magnesium silicon nitride (MgSiN2) in P3m1 was studied in r2SCAN meta-GGA, where its unit cell volume equals 43.21 Å³ and its number of formula units Z equals 1. Within PET-OMat-S (machine-learned potential), NbCo in Pm-3m is found to have a cell volume V of 29.58 Å³ and a number of formula units Z of 1. Within r2SCAN meta-GGA, Ba3Y2P4 in Pnnm is found to have a unit cell volume (18 atoms) of 593.8 Å³. CaF2 in Fm-3m was studied in r2SCAN meta-GGA, where its unit-cell volume equals 160.6 Å³ and its number of formula units Z equals 4.